Formula	Space group	Functional	Total magnetic moment per formula unit [μB]
Mg2Cr3N5	No. 36	r2SCAN	7.0